Calculated properties

GaCrSe3 [Cmc21], at 600 K by r2SCAN+rVV10 => median free path of the heat carriers 42 nm, median speed of heat-carrying phonons 2.2 km s⁻¹, median relaxation time of heat-carrying phonons 17 ps
skippenite (Bi2TeSe2) [R-3m], at 300 K by r2SCAN+rVV10 => median free path of the heat carriers 23 nm, median speed of heat-carrying phonons 1.4 km s⁻¹, median relaxation time of heat-carrying phonons 15 ps